* amorphous Si3N4, S on Si's site, mean over sites: HSE06 hybrid DFT (remark: this method failed its lab check in oxides; a learned potential made the glass) double donor level (+2/+1) above Ev 1.16 eV, double donor level (+2/+1) below Ec 3.05 eV, donor level (+1/0) above Ev 0.38 eV, donor level (+1/0) below Ec 3.83 eV, acceptor level (0/-1) above Ev 2.92 eV, acceptor level (0/-1) below Ec 1.29 eV
* K2NiF4-type Ca2SiO4, H(i): r2SCAN with HSE06 band edges transition level (+1/-1) above Ev 3.46 eV, transition level (+1/-1) below Ec 2.66 eV
* Y3CuGeS7 (space group No. 173), v(Y): HSE06 hybrid DFT triple acceptor level (-2/-3) above Ev 1.19 eV, triple acceptor level (-2/-3) below Ec 1.67 eV
* NbS3-I (space group No. 2), Cl(S), site 2i at 0.04 0.13 0.84: r2SCAN+rVV10 with HSE06 band edges transition level (+1/-1) above Ev 0.58 eV, transition level (+1/-1) below Ec 0.51 eV
* wurtzite AlN, C(N)-v(Al): r2SCAN meta-GGA (remark: C_N–v_Al can rearrange into a lower defect) triple acceptor level (-2/-3) above Ev 2.65 eV
* diamond cubic Si, P(Si)-Si(i): HSE06 hybrid DFT (remark: P_Si–Si_i(+1) has rearranged away from the named sites; P_Si–Si_i(0) has rearranged away from the named sites) donor level (+1/0) above Ev 0.50 eV, donor level (+1/0) below Ec 0.65 eV
* 4H-SiC, F(C)-F(i): HSE06 hybrid DFT double donor level (+2/+1) above Ev 2.28 eV, double donor level (+2/+1) below Ec 0.86 eV, donor level (+1/0) above Ev 2.71 eV, donor level (+1/0) below Ec 0.43 eV
* Sr3InRhO6 (space group No. 167), N(O): r2SCAN with HSE06 band edges acceptor level (0/-1) above Ev 1.76 eV, acceptor level (0/-1) below Ec 1.56 eV
* SrTeSe2 (space group No. 6), N(Se), site 2c at -0.01 0.25 0.65: r2SCAN+rVV10 with HSE06 band edges acceptor level (0/-1) above Ev 0.01 eV, acceptor level (0/-1) below Ec 0.93 eV
* M'-YTaO4, Zr(Y): r2SCAN with HSE06 band edges donor level (+1/0) above Ev 4.77 eV, donor level (+1/0) below Ec 0.90 eV
* perovskite SrHfS3 (space group No. 62), v(Sr): r2SCAN with HSE06 band edges (remark: further charges may be stable) transition level (+4/+2) above Ev 0.28 eV, transition level (+4/+2) below Ec 2.04 eV, transition level (+2/-2) above Ev 0.83 eV, transition level (+2/-2) below Ec 1.49 eV
* wurtzite BeO (space group No. 186), B(Be)-v(Be): r2SCAN meta-GGA double donor level (+2/+1) above Ev -0.45 eV, donor level (+1/0) above Ev 0.57 eV, acceptor level (0/-1) above Ev 1.28 eV, transition level (-1/-3) above Ev 7.53 eV
* monoclinic As2Se3 (space group P21/c), interstitial As: HSE06 hybrid DFT (remark: further charges may be stable) triple donor level (+3/+2) above Ev 0.37 eV, triple donor level (+3/+2) below Ec 1.70 eV, double donor level (+2/+1) above Ev 0.47 eV, double donor level (+2/+1) below Ec 1.60 eV
* monoclinic ZrO2 (space group P21/c), Ga on Zr's site next to Si on Zr's site: r2SCAN meta-GGA (remark: a level of Ga_Zr–Si_Zr may be missing) acceptor level (0/-1) above Ev 0.42 eV
* chalcopyrite CuGaS2 (space group I-42d), Tm on Cu's site: HSE06 hybrid DFT (remark: further charges may be stable; 4f levels left out) transition level (+2/0) above Ev 1.57 eV, transition level (+2/0) below Ec 0.58 eV
* SrMoN3 (space group No. 1), v(Mo), site 1a at 0.48 0.51 0.98: HSE06 hybrid DFT (remark: further charges may be stable) triple donor level (+3/+2) above Ev 0.55 eV, triple donor level (+3/+2) below Ec 0.88 eV, double donor level (+2/+1) above Ev 1.05 eV, double donor level (+2/+1) below Ec 0.37 eV